With HSE12, we obtain for Ga1 Pd2 Sc1 (P4/mmm) (remark: without LO-TO splitting) a highest phonon wavenumber at q = 0 (without LO–TO splitting) of 269 cm⁻¹.